r2SCAN+U predicts that Li5Cr2V5O12 (space group P1) has a mean Bader basin volume (Li) of 2.8 Å³, a mean Bader basin volume (Cr) of 7.5 Å³, a mean Bader basin volume (V) of 8.3 Å³ and a mean Bader basin volume (O) of 12.0 Å³.

hybrid DFT (HSE06) gives a substitutional Sn impurity at the In site (SnIn) in CuAu-I ordered GaInAs2 (atomically ordered alloy) a net spin moment (charge +1) of 0 μB.

DFT (r2SCAN) gives C14 Laves phase Cu3Mg2Si a volume of 13.9 Å³ per atom.

DFT (r2SCAN) predicts that NbTaO2N2 (space group No. 12) (evaluated at temperature T = 300 K) has a frequency below which heat is carried (50%) of 63 cm-1 and a frequency below which heat is carried (90%) of 262 cm-1.